Simulation summary

Within r2SCAN+U, Mn2OCl2 (Fddd) is found to have a net moment of 0.00 μB/formula unit.